DFT results

Calculations on double perovskite LiLa₂TaO₆ with r²SCAN yield a total spin moment per formula unit of 0.00 μB.
Calculations on CoMnS2 in P-3m1 with r2SCAN+rVV10 yield a net magnetic moment of 0.00 μB per formula unit.
Calculations on the lead titanium vanadium oxide Pb₂TiVO₆ in P4/mmm with GGA-PBEsol (remark: another spin order may be lower) yield a total spin moment of 0.8 μB/formula unit.
With r2SCAN+rVV10, we obtain for the copper magnesium indium sulfide CuMg₂InS₄ in I4̄2m a magnetic moment per formula unit of 0.00 μB.
With GGA-PBE, we obtain for the silver cobalt oxide AgCo₇O₈ in R3̄m a total spin moment of 0.46 μB per formula unit.
Calculations on Na3TaO4 in Pmn21 with r²SCAN yield a total magnetic moment of 0.00 μB per formula unit.
With r²SCAN, we obtain for the thallium tungsten oxide Tl₂WO₄ in P3̄m1 a total spin moment per formula unit of 0.00 μB.
With r²SCAN, we obtain for the strontium titanium oxide Sr₃Ti₃O₈ in Cmmm (remark: the magnetic order is undecided) a net moment per formula unit of 0.49 μB.